Calculated properties

## Si₂₂.₅Al₁₅O₅₂.₅N₁₀ glass
r2SCAN with HSE06's shift results
remark: a learned potential made the glass
calculated Tauc gap: 5.932 eV
refractive index at 633 nm: 1.626

## amorphous Ta57La35Ti8 oxide
r2SCAN with HSE06's shift results
remark: a learned potential made the glass
calculated Tauc gap: 4.819 eV
refractive index at 633 nm: 2.093